I4/mcm Ir3Si(001) grown on R3c BiAlO3(11-20) by r2SCAN+rVV10 => closest atomic contact across the interface 1.66 Å
P213 PdGa(111) on P-3m1 PtS2(0001) by r2SCAN+rVV10 => closest atomic contact across the interface 2.38 Å, interfacial dipole energy -0.52 eV
I4/mmm ZrH2(101) grown on I-42d CuGaSe2(101) by r2SCAN+rVV10 => closest atomic contact across the interface 2.40 Å, interfacial dipole energy -1.02 eV
Pm-3m LaPb3(100) grown on Pbca HfO2(001) by r2SCAN+rVV10 => closest atomic contact across the interface 2.37 Å, interfacial dipole energy -1.08 eV
P-6m2 NbN(10-10) grown on Pnma Li3PO4(101) by r2SCAN+rVV10 => closest atomic contact across the interface 2.02 Å, interfacial dipole energy 0.75 eV
Pm-3m YPd3(111) grown on R-3m Ba3P2O8(0001) by r2SCAN+rVV10 => closest atomic contact across the interface 2.38 Å, interfacial dipole energy 2.79 eV
P6/mmm SrPd5(0001) grown on C2/c Al2Ge2O7(11-1) by r2SCAN+rVV10 => closest atomic contact across the interface 2.15 Å
Im-3m Na(100) on P63mc InN(11-20) by r2SCAN+rVV10 => closest atomic contact across the interface 2.25 Å, interfacial dipole energy -2.08 eV
Fm-3m Ag(100) grown on P-43n Ag3PO4(110) by r2SCAN+rVV10 => closest atomic contact across the interface 2.34 Å, interfacial dipole energy -1.03 eV
Fm-3m PaAs(100) on Amm2 BaTiO3(100) by r2SCAN+rVV10 => closest atomic contact across the interface 2.58 Å, interfacial dipole energy -0.973 eV
Fm-3m Au(111) on P-3m1 Sm2O2S(0001) by r2SCAN+rVV10 => closest atomic contact across the interface 2.44 Å, interfacial dipole energy 1.11 eV
R3m CsGeI3(11-20) on Fd-3m Si(100) by r2SCAN+rVV10 => closest atomic contact across the interface 2.44 Å, interfacial dipole energy 0.160 eV